Crystal  Space group  System  Method  Surface electron affinity [eV]
tetragonal GaAlSb2 (100) surface  P-4m2  top layer GaSb, then AlSb, from the bulk band edges  r2SCAN+rVV10  4.14